First-principles data

formula  symmetry  case  method  calculated E_gap [eV]  lab value
Ba3 F1 N4 Re1  I4/mcm  -  HSE06  2.78  -
Br3 Li1 Sr1  Cmcm  -  HSE06  5.50  -
LuPaPt2  Pmmn  -  r²SCAN  0.00  -
AlB2-type scandium diboride  -  +3% shear deformation between [11-20] and [0001]  r²SCAN  0.00  unstrained ScB2 (P6/mmm): band gap = 0 eV (a metal, no gap)
LiScS2  R-3m  +2.25% uniaxial strain along [1-100]  GW (G0W0@PBE)  2.90  -
CaCu4P2  P42/mnm  -  HSE06  0.00  -
Ir2 Si3 V11  Pmm2  -  r²SCAN  0.00  -
C1 O1 Ti2  R-3m  -  PBE  0.00  -
stannic bromide (SnBr4)  I4/mmm  -  HSE06@PBE  1.09  -
Cd3 In1 O5 Rb1  P2/m  -  r²SCAN  0.65  -
CsHgOBr  Pnma  -  HSE06  3.58  -
Bi1 Cs1 Pb1  Pc  -  HSE06  1.07  -